Computed values

DFT-r2SCAN run on CdSn4(PO4)6 [R-3] finished: unit cell volume (hexagonal axes, Z = 3) = 1389 Å³
DFT-PBEsol run on Ti [I4/mmm] finished: volume of the conventional unit cell (2 atoms) = 32.99 Å³
DFT-PBEsol run on SnHg3S4 [P-43m] finished: unit cell volume = 216.5 Å³, number of formula units Z = 1
DFT-r2SCAN run on Au2InGaTe4 [I-42m] finished: volume of the conventional unit cell = 507.6 Å³, number of formula units Z = 2
SevenNet-l3i5 (machine-learned potential) run on ScPOTeSe2 [P1] finished: cell volume V = 166.1 Å³, number of atoms in the cell = 6
HISS run on TiTaGe [P4/nmm] finished: conventional cell volume (6 atoms) = 100.6 Å³
DFT-r2SCAN run on Ba3W2O9 [P-3m1] finished: unit cell volume = 210.4 Å³, number of atoms in the cell = 14
DFT-PBE run on CsCl-type LiAu [Pm-3m] finished: unit-cell volume = 30.11 Å³, number of formula units Z = 1
PET-OMat-S (machine-learned potential) run on ZnS [P6_3/mmc] finished: unit-cell volume = 67.45 Å³, number of formula units Z = 2, volume per atom = 16.86 Å³
DFT-r2SCAN run on LiCaN [Pna21] finished: volume of the conventional unit cell (Z = 12) = 505.4 Å³, volume per atom = 14.04 Å³
DFT-PBEsol run on BeZrIrAl [F-43m] finished: cell volume = 235.3 Å³, number of atoms in the cell = 16
vdW-DF-cx run on B2 TaRu [Pm-3m] finished: unit cell volume (2 atoms) = 31.10 Å³